- LiBiZr2Se6 [Pmm2, no. 25]: DFT-LDA cell volume (10 atoms) 281.8 Å³
- ZrSiC2 [P6_3mc, no. 186]: MACE-MPA-0 (machine-learned potential) cell volume V 108.1 Å³, number of atoms in the cell 8
- Cs3H2F [P-3m1]: r²SCAN unit cell volume 181.9 Å³, number of formula units Z 1, volume per atom 30.31 Å³
- FeCo6Cu [R-3m]: r²SCAN unit-cell volume (hexagonal axes) 267.1 Å³, number of formula units Z 3, volume per atom 11.13 Å³
- PdGa2Br4Cl2 [I4/mmm, no. 139]: GGA-PBEsol cell volume V (18 atoms) 458.0 Å³
- ScInS3 [Fddd]: r2SCAN+rVV10 unit cell volume (Z = 16) 1746 Å³, volume per atom 21.82 Å³
- TaNb2W2Mo [Cmmm, no. 65]: PET-OMAD-S (machine-learned potential) conventional cell volume (12 atoms) 197.4 Å³
- Pd3Ag5 [Cmmm, no. 65]: rev-vdW-DF2 cell volume V (Z = 2) 261.0 Å³
- MgNi2Al2 [P4/mbm]: r²SCAN cell volume (Z = 2) 134.6 Å³, volume per atom 13.46 Å³
- CaLaMg2Sn2 [P-3m1, no. 164]: r²SCAN volume of the conventional unit cell 162.1 Å³, number of formula units Z 1
- CuTaS3 [Pnma, no. 62]: GGA-PBE unit cell volume (20 atoms) 405.4 Å³, volume per atom 20.27 Å³
- HfGeSi2O8 [I-4m2, no. 119]: r²SCAN conventional cell volume (24 atoms) 240.7 Å³
- MgIn2S4 [P4122]: HSEsol volume of the conventional unit cell (Z = 4) 605.1 Å³
- Pd4Ag3 [I4/mmm, no. 139]: r²SCAN unit cell volume (14 atoms) 221.8 Å³, volume per atom 15.84 Å³
- ordered Mg0.5Zn0.5Te [P4/mmm, no. 123]: r²SCAN unit-cell volume (4 atoms) 100.0 Å³, volume per atom 25.00 Å³
- vacancy-ordered double perovskite Cs2TeBr6: r2SCAN+D4 conventional cell volume (36 atoms) 1321 Å³
- CBrN [Imm2, no. 44]: rVV10 cell volume V (Z = 2) 139.5 Å³
- Ga3PSb2 [I-4m2]: GGA-PBEsol cell volume (Z = 2) 305.6 Å³, volume per atom 25.47 Å³
- CF4 [Fdd2]: r2SCAN+D3(BJ) volume of the conventional unit cell 501.5 Å³, number of formula units Z 8
- CaMg3Ga [P2_1/m, no. 11]: r²SCAN conventional cell volume (Z = 2) 246.6 Å³
- TiMoN2 [P-6m2, no. 187]: GGA-PBEsol unit cell volume 38.09 Å³, number of formula units Z 1
- SnSi2Se6 [C2/c, no. 15]: PET-MAD-S 1.6+D3(BJ) (machine-learned potential) unit-cell volume 965.1 Å³, number of atoms in the cell 36
- CsNiO2 [Cmcm, no. 63]: r2SCAN+rVV10 cell volume V 339.0 Å³, number of atoms in the cell 16
- Mg3CuO4 [R-3m, no. 166]: MACE-MPA-0 (machine-learned potential) cell volume V (hexagonal axes, 48 atoms) 466.5 Å³